- ScNbGa (I4/mmm, No. 139): GGA-PBE volume of the unit cell (12 atoms) 232.6 Å³
- YAuGe (P6_3mc, No. 186): MS2 volume of the unit cell 122.7 Å³, number of atoms in the cell 6